With r²SCAN+rVV10, we obtain for monoclinic La4PtPSe2 (P2/m) an electronic DOS at the Fermi energy of 0.72 per eV per atom.
With HSE06+D3, we obtain for enargite-type Cu3SbS4 a calculated E_g^dir of 0.89 eV, a calculated band gap in the presence of spin-orbit coupling of 0.89 eV, a density of 4.87 g cm⁻³ and an E_hull (compound itself excluded from the hull) of 5 meV atom⁻¹. As measured, Cu3SbS4 (famatinite, I-42m) has a band gap of 0.74 eV (298 K) and a density of 4.52 g/cm³ (given as specific gravity).